First-principles data

Task: estimate the r2SCAN meta-GGA result for Li4MoO5 (#79).
Answer: mass density 3.82 g/cm3, decomposition energy (negative if stable) 32 meV atom⁻¹ and crystal binding energy relative to isolated atoms 4.88 eV/atom

Task: estimate the r2SCAN+U result for Rb3Mn2Cl7 (#139).
Answer: mass density 3.02 g/cm3 and decomposition energy (negative if stable) -1 meV atom⁻¹
When Rb3Mn2Cl7 (I4/mmm) is measured, the density is 3.06 g/cm³ (Sr3Ti2O7 type, X-ray density).

Task: estimate the r2SCAN meta-GGA result for CsNbN2 (#122).
Answer: mass density 4.97 g/cm3, decomposition energy (negative if stable) -239 meV atom⁻¹ and crystal binding energy relative to isolated atoms 5.19 eV/atom

Q: What does DFT (PBE) give for rock-salt CdS (#225)?
A: The mass density is 5.78 g/cm3 and the crystal binding energy relative to isolated atoms is 2.43 eV/atom.
Experiment gives CdS (P63mc) a density of 4.82 g/cm³ (300 K) and a cohesive energy of 128 kcal/mol.

Q: What does r2SCAN+rVV10 give for Pt2Ga3Al (#224)?
A: The mass density is 10.10 g/cm3, the decomposition energy (negative if stable) is 15 meV atom⁻¹, the crystal binding energy relative to isolated atoms is 4.87 eV/atom and the density of states at the Fermi energy is 0.37 per eV per atom.

Task: estimate the r2SCAN+rVV10 result for BaGd2Te4 (#62).
Answer: mass density 6.35 g/cm3, decomposition energy (negative if stable) -37 meV atom⁻¹ and crystal binding energy relative to isolated atoms 4.79 eV/atom

Task: estimate the r2SCAN meta-GGA result for Cs2AgCuTe4 (#119).
Answer: mass density 5.59 g/cm3, decomposition energy (negative if stable) 56 meV atom⁻¹, crystal binding energy relative to isolated atoms 2.73 eV/atom and density of states at the Fermi energy 0.44 per eV per atom

Q: What does r2SCAN+U give for Ca4Mn3O9 (#44)?
A: The mass density is 4.13 g/cm3.

Task: estimate the r2SCAN meta-GGA result for Th4RhPd (#97).
Answer: mass density 12.04 g/cm3, decomposition energy (negative if stable) 48 meV atom⁻¹, crystal binding energy relative to isolated atoms 6.10 eV/atom and density of states at the Fermi energy 1.01 per eV per atom

Q: What does r2SCAN meta-GGA give for ScNi4Au (#216)?
A: The mass density is 10.23 g/cm3, the decomposition energy (negative if stable) is -23 meV atom⁻¹, the crystal binding energy relative to isolated atoms is 4.72 eV/atom and the density of states at the Fermi energy is 0.85 per eV per atom.

Q: What does r2SCAN meta-GGA give for RbMn2SbS (I4mm)?
A: The mass density is 4.39 g/cm3, the decomposition energy (negative if stable) is -10 meV atom⁻¹ and the crystal binding energy relative to isolated atoms is 3.35 eV/atom.

Q: What does r2SCAN meta-GGA give for CePtSi2 (#63)?
A: The mass density is 8.53 g/cm3, the decomposition energy (negative if stable) is -20 meV atom⁻¹, the crystal binding energy relative to isolated atoms is 5.82 eV/atom and the density of states at the Fermi energy is 0.65 per eV per atom.